r²SCAN gives LiSi₈ (Pmm2) a calculated energy band gap of 0.00 eV. r2SCAN+U gives LiFe₂F₅ (Cmcm) a calculated energy band gap of 2.92 eV. r2SCAN+rVV10 predicts that LiNbS₂ (R3m) has a calculated energy band gap of 0.86 eV. r²SCAN gives Rh₂CdTe (Fm-3m) a calculated energy band gap of 0.00 eV.